With r²SCAN, we obtain for BaLaInO4 (space group Pca21) an incompressibility of 110 GPa.
With r²SCAN, we obtain for VNiRu2 (space group P4/mmm) an incompressibility of 282 GPa.
With r²SCAN, we obtain for Al17O21N3 (space group P1) an incompressibility of 223 GPa.
With r²SCAN+rVV10, we obtain for C17H13FO2 (space group P-1) an incompressibility of 14 GPa.
Calculations on Ag6Cu (space group C2/m) with PET-MAD-S 1.6 (machine-learned potential) yield an incompressibility of 91 GPa.
With r²SCAN, we obtain for Ca4RuN4 (space group P-1) an incompressibility of 99 GPa.
With PET-MAD-S 1.6 (machine-learned potential), we obtain for Ti4GaSn (space group P-6m2) an incompressibility of 116 GPa.
With PET-MAD-S 1.6 (machine-learned potential), we obtain for Rb2PbHfSe4 (space group P-1) (P-1 configuration) an incompressibility of 37 GPa.
With r²SCAN, we obtain for Li3Al(BO3)2 (space group P-1) an incompressibility of 74 GPa.
Calculations on YMn2Si2C (space group P4/mmm) with r²SCAN yield an incompressibility of 124 GPa.
With r²SCAN, we obtain for YCoSiN (space group P4/nmm) an incompressibility of 173 GPa.
Calculations on AuSbAs (space group P213) with r²SCAN yield an incompressibility of 90 GPa.
With r²SCAN, we obtain for ZnIn2Ga6 (space group P2/m) an incompressibility of 55 GPa.
Calculations on Ni5In (space group P-62m) with GGA-PBEsol yield an incompressibility of 184 GPa.
Calculations on GaN (space group P63mc) with r²SCAN yield an incompressibility of 68 GPa. Measurements on GaN (wurtzite, P63mc) find a bulk modulus of 210 GPa (Brillouin scattering).
Calculations on Sc5GeS4 (space group I4/m) with r²SCAN yield an incompressibility of 98 GPa.